MnSb$_2$O$_6$ (P321); r²SCAN+U; ΔE$_{hull}$: 0.0 meV atom⁻¹; ρ: 6.13 g/cm3; formation energy with SOC: -1.782 eV atom⁻¹
C$_{30}$H$_{24}$Mo$_4$N$_6$Ni$_2$O$_{14}$ (P$\bar{1}$); r²SCAN+rVV10; ΔE$_{hull}$: 188 meV atom⁻¹; cohesive energy: 5.35 eV atom⁻¹; ρ: 2.39 g/cm3
RaSrPo$_2$ (R$\bar{3}$m); r²SCAN+rVV10; ΔE$_{hull}$: 13 meV atom⁻¹; cohesive energy: 3.87 eV atom⁻¹; ρ: 6.85 g/cm3; formation energy with SOC: -1.648 eV atom⁻¹
Li3Y2ScSe6 (C2/m); DFT (r2SCAN); ΔE$_{hull}$: 6 meV atom⁻¹; cohesive energy: 4.59 eV atom⁻¹; ρ: 4.44 g/cm3
Mg30NiMnO32 (P4/mmm); r²SCAN+U; ΔE$_{hull}$: 4 meV atom⁻¹; ρ: 3.76 g/cm3
KCa$_2$Nb$_3$O$_{10}$ (P2$_1$/m); DFT (r2SCAN); ΔE$_{hull}$: 10 meV atom⁻¹; cohesive energy: 6.35 eV atom⁻¹; ρ: 4.20 g/cm3
CuSc$_5$S$_8$ (F$\bar{4}$3m); DFT (r2SCAN); ΔE$_{hull}$: 40 meV atom⁻¹; cohesive energy: 5.36 eV atom⁻¹; ρ: 3.06 g/cm3
TlMnCr$_2$O$_8$ (C2/m); r²SCAN+U; ΔE$_{hull}$: 23 meV atom⁻¹; ρ: 4.34 g/cm3; formation energy with SOC: -1.665 eV atom⁻¹
C$_{20}$H$_{16}$Cl$_6$N$_4$O$_4$ (P$\bar{1}$); r²SCAN+rVV10; ΔE$_{hull}$: 335 meV atom⁻¹; cohesive energy: 4.79 eV atom⁻¹; ρ: 1.71 g/cm3
CaCuGe$_2$O$_6$ (P2$_1$/c); r²SCAN+U; ΔE$_{hull}$: 26 meV atom⁻¹; ρ: 4.87 g/cm3
ordered CdSe$_{0.5}$S$_{0.5}$ (P3m1); r²SCAN+rVV10; ΔE$_{hull}$: 7 meV atom⁻¹; cohesive energy: 2.86 eV atom⁻¹; ρ: 5.23 g/cm3
ZnIn2Te4 (I-42m); r²SCAN+rVV10; ΔE$_{hull}$: 0.0 meV atom⁻¹; cohesive energy: 2.90 eV atom⁻¹; ρ: 5.69 g/cm3; formation energy with SOC: -0.464 eV atom⁻¹; vs observed: ZnIn2Te4 (defect chalcopyrite, I-4): density = 5.83 g/cm³
Li$_6$Zr$_6$HCl$_{18}$ (P1); DFT (r2SCAN); ΔE$_{hull}$: 8 meV atom⁻¹; cohesive energy: 4.18 eV atom⁻¹; ρ: 3.10 g/cm3
C$_{16}$H$_{11}$NO$_2$ (P$\bar{1}$); r²SCAN+rVV10; ΔE$_{hull}$: 186 meV atom⁻¹; cohesive energy: 5.44 eV atom⁻¹; ρ: 1.48 g/cm3
Pb3(AsO4)Br3 (R3m); r²SCAN+rVV10; ΔE$_{hull}$: 37 meV atom⁻¹; cohesive energy: 3.86 eV atom⁻¹; ρ: 5.83 g/cm3; formation energy with SOC: -1.206 eV atom⁻¹
LiBaB3S6 (Cc); DFT (r2SCAN); ΔE$_{hull}$: 0.0 meV atom⁻¹; cohesive energy: 4.70 eV atom⁻¹; ρ: 2.47 g/cm3
Na$_2$SmBiS$_4$ (P2/m); DFT (r2SCAN) (remark: 4f levels left out); ΔE$_{hull}$: 0.0 meV atom⁻¹; ρ: 4.65 g/cm3; formation energy with SOC: -1.456 eV atom⁻¹
LiNiPaO$_4$ (Imma); r²SCAN+U; ΔE$_{hull}$: 128 meV atom⁻¹; ρ: 6.72 g/cm3; formation energy with SOC: -2.741 eV atom⁻¹
Ba$_3$Sn$_2$P$_4$ (C2/c); r²SCAN+rVV10; ΔE$_{hull}$: 98 meV atom⁻¹; cohesive energy: 3.95 eV atom⁻¹; ρ: 4.49 g/cm3; formation energy with SOC: -0.865 eV atom⁻¹
Mg$_2$AlSbO$_6$ (R3); DFT (r2SCAN); ΔE$_{hull}$: 33 meV atom⁻¹; cohesive energy: 5.25 eV atom⁻¹; ρ: 4.87 g/cm3; formation energy with SOC: -2.582 eV atom⁻¹
La$_4$SiO$_2$ (Cmcm); DFT (r2SCAN); ΔE$_{hull}$: 59 meV atom⁻¹; cohesive energy: 5.68 eV atom⁻¹; ρ: 6.43 g/cm3
RbTlMnBr$_4$ (P2$_1$/m); r²SCAN+U+rVV10; ΔE$_{hull}$: 43 meV atom⁻¹; ρ: 4.63 g/cm3; formation energy with SOC: -1.333 eV atom⁻¹
MgMnP$_2$O$_7$ (C2); r²SCAN+U; ΔE$_{hull}$: 0.0 meV atom⁻¹; ρ: 3.47 g/cm3
CeCrS$_3$ (Pnma); DFT (r2SCAN); ΔE$_{hull}$: 0.0 meV atom⁻¹; cohesive energy: 5.01 eV atom⁻¹; ρ: 4.94 g/cm3
Mn$_2$ZrF$_8$ (C2/m); r²SCAN+U; ΔE$_{hull}$: 61 meV atom⁻¹; ρ: 4.03 g/cm3
BaNd2PtO5 (P4/mbm); DFT (r2SCAN) (remark: 4f levels left out); ΔE$_{hull}$: 0.0 meV atom⁻¹; ρ: 8.53 g/cm3; formation energy with SOC: -2.857 eV atom⁻¹
CaPO$_3$F·2H$_2$O (P$\bar{1}$); r²SCAN+rVV10; ΔE$_{hull}$: 27 meV atom⁻¹; cohesive energy: 4.62 eV atom⁻¹; ρ: 2.44 g/cm3
C$_4$H$_{12}$Cl$_2$CuN$_{20}$ (P4nc); r²SCAN+rVV10; ΔE$_{hull}$: 229 meV atom⁻¹; cohesive energy: 4.21 eV atom⁻¹; ρ: 2.05 g/cm3
Sr$_3$CrN$_3$ (Cmcm); DFT (r2SCAN); ΔE$_{hull}$: 65 meV atom⁻¹; cohesive energy: 4.24 eV atom⁻¹; ρ: 4.65 g/cm3
RbTl2Rh3F12 (R-3m); DFT (r2SCAN); ΔE$_{hull}$: 6 meV atom⁻¹; cohesive energy: 3.78 eV atom⁻¹; ρ: 5.86 g/cm3; formation energy with SOC: -1.998 eV atom⁻¹
Ba$_5$Ta$_2$O$_9$Cl$_2$ (P6$_3$/mmc); DFT (r2SCAN); ΔE$_{hull}$: 0.0 meV atom⁻¹; cohesive energy: 6.22 eV atom⁻¹; ρ: 5.45 g/cm3; formation energy with SOC: -3.204 eV atom⁻¹
Ba$_2$As$_2$Se$_5$ (P2$_1$); r²SCAN+rVV10; ΔE$_{hull}$: 0.0 meV atom⁻¹; cohesive energy: 3.90 eV atom⁻¹; ρ: 5.19 g/cm3